Simulation summary

r2SCAN+rVV10 gives trigonal Ca2GeBr6 in P-31m, #162 an electron density-of-states effective mass of 1.3 mₑ, a conduction-band effective DOS at 300 K of 3.9e+19 cm^-3, an energy distance from the lowest conduction band to the next of 0.17 eV, an effective mass of holes of 1.4 mₑ, a m_dh* of 1.4 mₑ and an effective density of states for holes at T = 300 K of 4.2e+19 cm^-3.

r²SCAN gives Zr4InC2Se in P-6m2 a G of 99.4 GPa, an E-modulus of 241 GPa, a Poisson's ratio of 0.21, a density of 6.92 g/cm^3, a modulus of hydrostatic compression of 139 GPa and an A_U of 0.01.